First-principles data

chalcopyrite MgGeP2(001)/t-HfO2(001) heterostructure; r2SCAN+rVV10 with HSE06 band edges; valence offset (film less substrate): 3.29 eV; conduction offset (film less substrate): -0.93 eV
cubic CdS(100)/tetragonal InGaP2(001) [zincblende (100)] heterostructure, fit 4; r2SCAN+rVV10 with HSE06 band edges (remark: not checked against measurements); valence offset (film less substrate): -0.77 eV; conduction offset (film less substrate): -0.44 eV
cubic CsCl(110)/α-Ge3N4(10-10) heterostructure; r2SCAN+rVV10 with HSE06 band edges; valence offset (film less substrate): -1.60 eV; conduction offset (film less substrate): 1.16 eV
orthorhombic AlGaN2(010) [wurtzite (10-10)]/tetragonal AgGaSe2(103) heterostructure; r2SCAN+rVV10 with HSE06 band edges; valence offset (film less substrate): -0.99 eV; conduction offset (film less substrate): 2.01 eV